DFT results

Within r2SCAN meta-GGA, BaTh(PO4)2 (C2/c) (at 300 K) is found to have a cubic anharmonic force as a percentage of the harmonic force at classical thermal displacements of 13, a percent 4-phonon contribution to τ⁻¹ of heat-carrying phonons of 12 and a coherences' conductivity κC as a percentage of total lattice thermal conductivity of 20.
Within r2SCAN meta-GGA, monoclinic Tl2CaOsO6 (C2/m, monoclinic) is found to have a ΔE_hull of 0.0 meV/atom, an E_coh of 4.64 eV/atom, a theoretical density of 8.41 g cm⁻³ and a formation energy with SOC of -1.459 eV/atom.
WTaCo8Al2 (P3m1) was studied in EAM (force field), where its G_VRH equals 55.21 GPa, its polycrystalline Young's modulus (Hill) equals 148.3 GPa, its elastic stiffness coefficient c11 equals 252.4 GPa, its elastic stiffness coefficient c12 equals 122.5 GPa, its elastic stiffness coefficient c13 equals 107.1 GPa and its elastic stiffness coefficient c33 equals 239.1 GPa.
Within a dielectric-dependent hybrid+SOC, the SrSn0.25Ti0.75O3–NaTaO3 heterointerface grown on SrTiO3(001) is found to have a valence band offset (SrSn0.25Ti0.75O3 relative to NaTaO3) of 0.384 eV, a calculated band gap Eg of SrSn0.25Ti0.75O3 of 3.813 eV and a calculated band gap Eg of NaTaO3 of 4.452 eV.
Within r2SCAN+rVV10, Ag2BiInS4 (Pmn21) (at 300 K) is found to have a median group velocity of heat-carrying phonons along the direction of lowest thermal conductivity of 0.89 km s⁻¹ and a τ_median of heat carriers along the axis of smallest κ of 8.2 ps.
Within r2SCAN meta-GGA, BaLaON (R3m) is found to have a G of 19.2 GPa, an elastic modulus of 53.8 GPa, a Poisson's ratio of 0.40, a theoretical density of 6.37 g cm⁻³, a B of 93.5 GPa and a universal elastic anisotropy (AU) of 16.
Within r2SCAN+U and HSE06, triclinic Na4FeO4 (P-1, triclinic) is found to have a wavenumber ν̃ of the most intense IR line of 624 1/cm, a maximum IR mode intensity of 951 km/mol, a sum of IR intensities of 3552 km/mol and an ωLO,max of 732 1/cm.
Within r2SCAN meta-GGA, CuNiF7 (Imma) is found to have an atomic volume of 11.9 Å^3/atom.
monoclinic Ag5Al3 (C2/m, monoclinic) was studied in PET-OMat-S (machine-learned potential), where its atomic volume equals 16.9 Å^3/atom.
Within r2SCAN meta-GGA, orthorhombic CaZnNp2O8 (Cmmm, orthorhombic) is found to have a density-of-states mass of conduction electrons of 5.4 m0, an effective density of states in the conduction band at 300 K of 3.2e+20 per cm³, an energy separation to the next conduction band of the same spin of 0.00 eV, a valence-band hole effective mass of 32 m0, a hole DOS effective mass of 16 m0 and an effective density of states for holes at T = 300 K of 1.6e+21 per cm³.
triclinic TlFePaO5 (P-1, triclinic) was studied in r2SCAN+U, where its maximum sphere-projected spin moment equals 3.73 Bohr magnetons.
ScFe10Si2 (Immm) was studied in r2SCAN meta-GGA, where its elastic modulus c44 equals 70.0 GPa, its elastic modulus c55 equals 77.9 GPa and its elastic modulus c66 equals 92.9 GPa.
Within r2SCAN meta-GGA, monoclinic BaHfSi2O7 (C2, monoclinic) is found to have a ΔE_hull of 80 meV/atom, an E_coh of 6.71 eV/atom, a theoretical density of 5.47 g cm⁻³ and a formation energy with SOC of -3.284 eV/atom.
Within HSE06 hybrid DFT, monoclinic Cs2La2CeSe6 (C2/m, monoclinic) is found to have a calculated min. direct gap of 2.17 eV and a calculated Eg^SOC of 2.07 eV.
cubic YAu2Al (Fm-3m, cubic) was studied in AM05, where its calculated band gap Eg equals 0.00 eV.
Zr on La's site in hexagonal La2O3 (P-3m1) was studied in PBE0, where its (−1/+1) defect level above the top of the valence band equals 5.18 eV.
The (101) surface of TlAgTe (Pnma) (ending in Tl over Tl and Te) was studied in r2SCAN+rVV10, where its E_surf equals 0.42 J/m².
triclinic SnV5(PO4)6 (P1, triclinic) was studied in r2SCAN+U, where its unscreened plasma frequency equals 0.22 eV, its √⟨v_F²⟩ equals 0.31 ×10⁵ m/s, its ρ0λ product equals 350 ×10⁻¹⁶ Ω m², its ωp,min equals 0.08 eV, its maximum plasma frequency equals 0.32 eV and its ρλ product along the best axis equals 178 ×10⁻¹⁶ Ω m².
A sheet of CoTeBr (Pmmn) (1 layer) was studied in MACE-MPA-0 (machine-learned potential) (remark: doubtful: it includes the strain energy of another functional's geometry), where its formation energy equals -0.35 eV/atom.
Within r2SCAN meta-GGA, hexagonal TiMn3As4 (P6_3/mmc, hexagonal) (remark: the magnetic order is undecided) is found to have a max. atomic moment of 3.62 Bohr magnetons, a magnetic polarization J of 0.92 T, an absolute DOS spin polarization at EF of 3 % and an E(lowest non-FM order) − E(FM) of 3 meV per magnetic atom.
tetragonal Ba2CaPd3Bi4 (P-4m2, tetragonal) was studied in r2SCAN+rVV10, where its ħω_p (intraband, unscreened) equals 3.03 eV, its lowest of the three principal unscreened plasma energies equals 1.54 eV, its energy of the lowest-lying plasmon equals 11.45 eV, its solar absorptance of an opaque sample equals 51 %, its daylight transmission at 10 nm thickness equals 45 % and its width of the hyperbolic region equals 0.00 eV.
triclinic Cu3AgAl3 (P1, triclinic) was studied in r2SCAN+SOC, where its atomic volume equals 13.7 Å^3/atom.
MnIn2S2Se2 (C2) was studied in DFT (PBEsol), where its largest atomic spin magnetic moment equals 4.102 Bohr magnetons.
Within r2SCAN meta-GGA, a cubic double perovskite Sr2CrReO6(1 1 1) slab (top layer half a layer of Cr, then SrO3) is found to have a work function of 2.72 eV.